r²SCAN gives tetragonal Ca2Pt7AlAs3 in I-4m2, tetragonal a mean Bader charge (Ca) of 1.46 e, a mean Bader charge (Pt) of -0.69 e, a mean Bader charge (Al) of 2.11 e and a mean Bader charge (As) of -0.06 e.

r2SCAN, averaged at 300 K, over all directions predicts that monoclinic HfW2O8 in C2/c, monoclinic has a mean hole mass of 3.27 mₑ.